First-principles data

r2SCAN shifted to the HSE06 gap gives Li₂O₆PuY (No. 148) a direct absorption edge (α = 1 μm⁻¹) of 3.39 eV, a computed absorption threshold measured from the band-gap energy of 0.09 eV, a direct absorption edge (α = 10 μm⁻¹) of 3.53 eV, a direct optical absorption coefficient α at λ = 589 nm of 0.00 per μm and an ideal solar cell efficiency for a 0.5 μm thick absorber with direct absorption only of 1.7 %.
DFT-r2SCAN predicts that Al₃Ru₄W (No. 139) has a softest optical mode frequency at q = 0 (negative if unstable) of 141.2 cm-1.
DFT-r2SCAN predicts that ScMg2In (Amm2) has a width of the hyperbolic frequency range of 0.00 eV and a mean interband ε″ (800–2500 nm) of 36.
DFT-HSE06 predicts that the point defect Bi_{W} in triclinic CuO₄W (1/4 substitution) (remark: not the ground state) has a computed ε(lowest unoccupied) − ε(highest occupied) of 1.337 eV, a total magnetic moment per cell of 5 μ_B and a maximum local spin moment of 1.081 μ_B.